DFT results

At the GGA-PBEsol level, orthorhombic TiCrSb [Pnma, No. 62] shows a total magnetic moment per atom of 0.00 Bohr magnetons per atom.
At the GGA-PBEsol level, tetragonal Ba2Pd [P42/mnm, No. 136] shows a total magnetic moment per atom of 0.00 Bohr magnetons per atom.
According to r²SCAN, Y2CoGaC [P4/mmm] has a total magnetic moment per atom of 0.00 Bohr magnetons per atom.
According to r2SCAN+rVV10, tetragonal CaBeSn2As4 [I-4, No. 82] has a total magnetic moment per atom of 0.00 Bohr magnetons per atom.